Computed values

SrVSbO6 (P-1), 67% unlike-species pairs, P-1 ordering by PBEsol (remark: doubtful: two programs disagree under PBEsol) -> extinction coefficient at 193 nm 1.071